compound & symmetry & case & theory & remark & result & measured \\
\hline
BaSr$_2$CaSe$_4$ & P2/m & - & DD-RSH-CAM & - & computed widest band gap in the vicinity of the Fermi level 3.605 eV; computed HOMO-LUMO gap 3.605 eV & - \\
Li$_5$NbO$_5$ & C2/c & - & LC-ωPBE & - & computed widest band gap in the vicinity of the Fermi level 10.76 eV; computed HOMO-LUMO gap 10.76 eV & - \\
CdGa5Al5O16 & Cm & neutral O vacancy (site 8 of 12), 27-atom cell & vdW-DF-cx & - & computed widest band gap in the vicinity of the Fermi level 2.437 eV; computed HOMO-LUMO gap 2.437 eV & - \\
KCrS2 & R3m & - & HSE06 & - & computed widest band gap in the vicinity of the Fermi level 2.459 eV; computed HOMO-LUMO gap 2.459 eV; max. atomic spin moment m$_s$ 3.041 μ_B & KCrS2 (R-3m): ordered moment 3.04 μB (for Cr, powder neutron diffraction) \\
CrSeBr (chromium selenide bromide) & P3m1 & - & rVV10 & - & computed widest band gap in the vicinity of the Fermi level 0.974 eV; computed HOMO-LUMO gap 0.974 eV & - \\
Pb$_3$HfZr$_2$O$_9$ & P3m1 & point defect Sr$_{\mathrm{Pb}}$ (site 3 of 3), 1 out of 9 & optB88-vdW & - & computed widest band gap in the vicinity of the Fermi level 3.364 eV; computed HOMO-LUMO gap 3.364 eV & - \\
Ga8P5As3 & R3m & - & HSE06 & - & computed widest band gap in the vicinity of the Fermi level 1.840 eV; computed HOMO-LUMO gap 1.840 eV & - \\
Hf3Zr2S4Se6 & - & Sb substituting for Hf (next to 6 Se) in a sheet, 1 in 6 & PBEsol & doubtful: the moment doesn't fit the electron count, so bands are partly filled on this k-mesh & computed widest band gap in the vicinity of the Fermi level 0.509 eV; computed HOMO-LUMO gap 0.000 eV & - \\